- tetragonal FeO [P42/mmc], transition: Néel: r2SCAN+U fit to orders θCW (fit to energies of magnetic configurations) -388 K; vs lab value: FeO (Fm-3m): Curie-Weiss temperature = -570 K (fit above 198 K; probably not exactly stoichiometric, magnetic susceptibility)